Calculated properties

## Ag2 As2 O7 in Fd$\bar{3}$m
r2SCAN results
convex hull distance ΔE$_{hull}$: 92 meV per atom
E$_{coh}$ per atom: 3.67 eV atom⁻¹
DOS at the Fermi level: 0.04 per eV per atom
bare electronic specific heat coefficient γ: 1.1 mJ/(mol K²)
ρ$_{calc}$: 6.90 g/cc

## Ca-Mg-Ir compound CaMgIr in Pnma
r2SCAN results
convex hull distance ΔE$_{hull}$: 63 meV per atom
E$_{coh}$ per atom: 4.00 eV atom⁻¹
DOS at the Fermi level: 0.45 per eV per atom
bare electronic specific heat coefficient γ: 3.18 mJ/(mol K²)
ρ$_{calc}$: 6.86 g/cc
energy of formation including the spin-orbit interaction: -0.320 eV atom⁻¹

## Zr$_{3}$Zn$_{3}$N (zirconium zinc nitride) in Fd$\bar{3}$m
r2SCAN results
convex hull distance ΔE$_{hull}$: 0.0 meV per atom
E$_{coh}$ per atom: 4.60 eV atom⁻¹
DOS at the Fermi level: 0.54 per eV per atom
bare electronic specific heat coefficient γ: 8.89 mJ/(mol K²)
ρ$_{calc}$: 7.29 g/cc

## La3Mo2N6 in I4/mmm
r2SCAN results
convex hull distance ΔE$_{hull}$: 53 meV per atom
E$_{coh}$ per atom: 5.96 eV atom⁻¹
DOS at the Fermi level: 0.38 per eV per atom
bare electronic specific heat coefficient γ: 10.0 mJ/(mol K²)
ρ$_{calc}$: 7.19 g/cc

## Mg-Ag-Zn compound Mg$_{2}$Ag$_{3}$Zn in Cmmm
r2SCAN results
convex hull distance ΔE$_{hull}$: 11 meV per atom
E$_{coh}$ per atom: 2.40 eV atom⁻¹
DOS at the Fermi level: 0.23 per eV per atom
bare electronic specific heat coefficient γ: 3.24 mJ/(mol K²)
ρ$_{calc}$: 7.07 g/cc

## Ir$_{6}$Zn$_{5}$Si (iridium zinc silicide) in Immm
r2SCAN results
convex hull distance ΔE$_{hull}$: 4 meV per atom
E$_{coh}$ per atom: 4.91 eV atom⁻¹
DOS at the Fermi level: 0.30 per eV per atom
bare electronic specific heat coefficient γ: 8.5 mJ/(mol K²)
ρ$_{calc}$: 15.6 g/cc
energy of formation including the spin-orbit interaction: -0.320 eV atom⁻¹

## Sr-Ga-Al compound Sr$_{8}$Ga$_{2}$Al in C2/m
r2SCAN results
convex hull distance ΔE$_{hull}$: 22 meV per atom
E$_{coh}$ per atom: 2.36 eV atom⁻¹
DOS at the Fermi level: 0.32 per eV per atom
bare electronic specific heat coefficient γ: 8.2 mJ/(mol K²)
ρ$_{calc}$: 3.37 g/cc

## Mg-Hf-Co compound MgHfCo$_{2}$ in P4/mmm
r2SCAN results
convex hull distance ΔE$_{hull}$: 118 meV per atom
E$_{coh}$ per atom: 4.49 eV atom⁻¹
DOS at the Fermi level: 0.26 per eV per atom
bare electronic specific heat coefficient γ: 2.48 mJ/(mol K²)
ρ$_{calc}$: 9.11 g/cc
energy of formation including the spin-orbit interaction: -0.112 eV atom⁻¹

## Cu-Zn-In compound Cu$_{6}$ZnIn in P$\bar{6}$m2
r2SCAN results
convex hull distance ΔE$_{hull}$: 35 meV per atom
E$_{coh}$ per atom: 3.42 eV atom⁻¹
DOS at the Fermi level: 0.28 per eV per atom
bare electronic specific heat coefficient γ: 5.28 mJ/(mol K²)
ρ$_{calc}$: 9.05 g/cc

## Ba-Pt-Zn-Ga compound BaPtZnGa in R3m
r2SCAN results
convex hull distance ΔE$_{hull}$: 58 meV per atom
E$_{coh}$ per atom: 3.68 eV atom⁻¹
DOS at the Fermi level: 0.40 per eV per atom
bare electronic specific heat coefficient γ: 3.80 mJ/(mol K²)
ρ$_{calc}$: 7.93 g/cc
energy of formation including the spin-orbit interaction: -0.661 eV atom⁻¹

## Mg-Ti-Pt-Cu compound MgTiPtCu in F$\bar{4}$3m
r2SCAN results
convex hull distance ΔE$_{hull}$: 32 meV per atom
E$_{coh}$ per atom: 4.56 eV atom⁻¹
DOS at the Fermi level: 0.73 per eV per atom
bare electronic specific heat coefficient γ: 6.88 mJ/(mol K²)
ρ$_{calc}$: 9.15 g/cc
energy of formation including the spin-orbit interaction: -0.559 eV atom⁻¹

## V-Mo-Pt compound V$_{2}$MoPt in P4/mmm
r2SCAN results
convex hull distance ΔE$_{hull}$: 116 meV per atom
E$_{coh}$ per atom: 5.47 eV atom⁻¹
DOS at the Fermi level: 0.89 per eV per atom
bare electronic specific heat coefficient γ: 8.36 mJ/(mol K²)
ρ$_{calc}$: 11.33 g/cc
energy of formation including the spin-orbit interaction: -0.309 eV atom⁻¹

## La6Ru2Pd in C2/m
r2SCAN results
convex hull distance ΔE$_{hull}$: 47 meV per atom
E$_{coh}$ per atom: 4.84 eV atom⁻¹
DOS at the Fermi level: 0.96 per eV per atom
bare electronic specific heat coefficient γ: 20.43 mJ/(mol K²)
ρ$_{calc}$: 6.69 g/cc

## Y$_{4}$Au$_{3}$Si (yttrium gold silicide) in Pmm2
r2SCAN results
convex hull distance ΔE$_{hull}$: 32 meV per atom
E$_{coh}$ per atom: 4.84 eV atom⁻¹
DOS at the Fermi level: 0.56 per eV per atom
bare electronic specific heat coefficient γ: 10.56 mJ/(mol K²)
ρ$_{calc}$: 8.55 g/cc
energy of formation including the spin-orbit interaction: -0.946 eV atom⁻¹

## Ni5Pt6 in P2/m
r2SCAN results
convex hull distance ΔE$_{hull}$: 82 meV per atom
E$_{coh}$ per atom: 5.26 eV atom⁻¹
DOS at the Fermi level: 0.89 per eV per atom
bare electronic specific heat coefficient γ: 23.0 mJ/(mol K²)
ρ$_{calc}$: 15.82 g/cc
energy of formation including the spin-orbit interaction: -0.036 eV atom⁻¹

## Cl2 La6 S3 Si1 in C2/m
r2SCAN+rVV10 results
convex hull distance ΔE$_{hull}$: 0.0 meV per atom
E$_{coh}$ per atom: 5.57 eV atom⁻¹
DOS at the Fermi level: 0.53 per eV per atom
bare electronic specific heat coefficient γ: 15.0 mJ/(mol K²)
ρ$_{calc}$: 5.44 g/cc

## Ba-Ca-Zn compound Ba$_{4}$CaZn in P4/mmm
r2SCAN results
convex hull distance ΔE$_{hull}$: 16 meV per atom
E$_{coh}$ per atom: 2.02 eV atom⁻¹
DOS at the Fermi level: 0.83 per eV per atom
bare electronic specific heat coefficient γ: 11.76 mJ/(mol K²)
ρ$_{calc}$: 3.56 g/cc

## Ta3Ni2Si in Fd-3m
r2SCAN results
convex hull distance ΔE$_{hull}$: 84 meV per atom
E$_{coh}$ per atom: 6.73 eV atom⁻¹
DOS at the Fermi level: 0.66 per eV per atom
bare electronic specific heat coefficient γ: 9.36 mJ/(mol K²)
ρ$_{calc}$: 13.32 g/cc
energy of formation including the spin-orbit interaction: -0.430 eV atom⁻¹

## Cu1 Se2 Te2 in C2/c
r2SCAN+rVV10 results
convex hull distance ΔE$_{hull}$: 78 meV per atom
E$_{coh}$ per atom: 2.92 eV atom⁻¹
DOS at the Fermi level: 0.38 per eV per atom
bare electronic specific heat coefficient γ: 4.50 mJ/(mol K²)
ρ$_{calc}$: 6.10 g/cc
energy of formation including the spin-orbit interaction: -0.007 eV atom⁻¹

## Fe-Ni-Pt compound FeNi$_{5}$Pt$_{6}$ in Immm
r2SCAN results
convex hull distance ΔE$_{hull}$: 3 meV per atom
E$_{coh}$ per atom: 5.36 eV atom⁻¹
DOS at the Fermi level: 0.89 per eV per atom
bare electronic specific heat coefficient γ: 25.1 mJ/(mol K²)
ρ$_{calc}$: 15.87 g/cc
energy of formation including the spin-orbit interaction: -0.177 eV atom⁻¹

## ordered TlCuSe$_{0.5}$S$_{1.5}$ in C2
r2SCAN results
convex hull distance ΔE$_{hull}$: 17 meV per atom
E$_{coh}$ per atom: 3.23 eV atom⁻¹
DOS at the Fermi level: 0.017 per eV per atom
bare electronic specific heat coefficient γ: 0.16 mJ/(mol K²)
ρ$_{calc}$: 6.39 g/cc
energy of formation including the spin-orbit interaction: -0.307 eV atom⁻¹

## Nb-Ga-Sn compound Nb$_{12}$GaSn$_{3}$ in Pmmm
r2SCAN results
convex hull distance ΔE$_{hull}$: 19 meV per atom
E$_{coh}$ per atom: 5.83 eV atom⁻¹
DOS at the Fermi level: 1.47 per eV per atom
bare electronic specific heat coefficient γ: 55.5 mJ/(mol K²)
ρ$_{calc}$: 8.74 g/cc
energy of formation including the spin-orbit interaction: -0.222 eV atom⁻¹

## Ca-Au-Al compound Ca$_{3}$Au$_{2}$Al$_{4}$ in C2/m
r2SCAN results
convex hull distance ΔE$_{hull}$: 76 meV per atom
E$_{coh}$ per atom: 3.60 eV atom⁻¹
DOS at the Fermi level: 0.49 per eV per atom
bare electronic specific heat coefficient γ: 10.26 mJ/(mol K²)
ρ$_{calc}$: 4.99 g/cc
energy of formation including the spin-orbit interaction: -0.565 eV atom⁻¹

## Hf-Ru-Rh compound Hf$_{4}$Ru$_{3}$Rh in Pmmm
r2SCAN results
convex hull distance ΔE$_{hull}$: 24 meV per atom
E$_{coh}$ per atom: 7.08 eV atom⁻¹
DOS at the Fermi level: 0.46 per eV per atom
bare electronic specific heat coefficient γ: 8.56 mJ/(mol K²)
ρ$_{calc}$: 13.74 g/cc
energy of formation including the spin-orbit interaction: -0.870 eV atom⁻¹

## Ba4InBi8 in Pmm2
r2SCAN+rVV10 results
convex hull distance ΔE$_{hull}$: 62 meV per atom
E$_{coh}$ per atom: 3.16 eV atom⁻¹
DOS at the Fermi level: 0.36 per eV per atom
bare electronic specific heat coefficient γ: 10.9 mJ/(mol K²)
ρ$_{calc}$: 8.20 g/cc
energy of formation including the spin-orbit interaction: -0.719 eV atom⁻¹

## PtCuGa in P3m1
r2SCAN results
convex hull distance ΔE$_{hull}$: 102 meV per atom
E$_{coh}$ per atom: 4.51 eV atom⁻¹
DOS at the Fermi level: 0.26 per eV per atom
bare electronic specific heat coefficient γ: 1.80 mJ/(mol K²)
ρ$_{calc}$: 13.11 g/cc
energy of formation including the spin-orbit interaction: -0.350 eV atom⁻¹

## Mg-Al compound Mg$_{3}$Al$_{13}$ in Amm2
r2SCAN results
convex hull distance ΔE$_{hull}$: 31 meV per atom
E$_{coh}$ per atom: 3.21 eV atom⁻¹
DOS at the Fermi level: 0.32 per eV per atom
bare electronic specific heat coefficient γ: 12.0 mJ/(mol K²)
ρ$_{calc}$: 2.59 g/cc

## W$_{2}$Mn$_{3}$Si (tungsten manganese silicide) in P6$_{3}$/mmc
r2SCAN results
convex hull distance ΔE$_{hull}$: 48 meV per atom
E$_{coh}$ per atom: 5.19 eV atom⁻¹
DOS at the Fermi level: 0.45 per eV per atom
bare electronic specific heat coefficient γ: 6.42 mJ/(mol K²)
ρ$_{calc}$: 12.23 g/cc
energy of formation including the spin-orbit interaction: -0.133 eV atom⁻¹

## PdAu4Zn3 in I4/mmm
r2SCAN results
convex hull distance ΔE$_{hull}$: 32 meV per atom
E$_{coh}$ per atom: 3.03 eV atom⁻¹
DOS at the Fermi level: 0.25 per eV per atom
bare electronic specific heat coefficient γ: 4.80 mJ/(mol K²)
ρ$_{calc}$: 14.37 g/cc
energy of formation including the spin-orbit interaction: -0.259 eV atom⁻¹

## N1 Sb1 Ti2 in P6$_{3}$/mmc
r2SCAN results
convex hull distance ΔE$_{hull}$: 103 meV per atom
E$_{coh}$ per atom: 5.33 eV atom⁻¹
DOS at the Fermi level: 0.46 per eV per atom
bare electronic specific heat coefficient γ: 4.40 mJ/(mol K²)
ρ$_{calc}$: 6.63 g/cc
energy of formation including the spin-orbit interaction: -1.151 eV atom⁻¹

## Mo-Cr-Ir compound MoCr$_{5}$Ir$_{6}$ in Immm
r2SCAN results
convex hull distance ΔE$_{hull}$: 24 meV per atom
E$_{coh}$ per atom: 5.72 eV atom⁻¹
DOS at the Fermi level: 0.91 per eV per atom
bare electronic specific heat coefficient γ: 25.7 mJ/(mol K²)
ρ$_{calc}$: 15.08 g/cc
energy of formation including the spin-orbit interaction: -0.241 eV atom⁻¹

## MgFe$_{4}$As$_{12}$ (magnesium iron arsenide) in Im$\bar{3}$
r2SCAN results
convex hull distance ΔE$_{hull}$: 73 meV per atom
E$_{coh}$ per atom: 3.34 eV atom⁻¹
DOS at the Fermi level: 0.28 per eV per atom
bare electronic specific heat coefficient γ: 11.2 mJ/(mol K²)
ρ$_{calc}$: 6.61 g/cc